DFT results

compound, space group, theory, energy of the dominant peak in the electron energy-loss spectrum from time-dependent DFT [eV]
hexagonal WRe14Ru, "P-6m2, no. 187", time-dependent r²SCAN, 28.4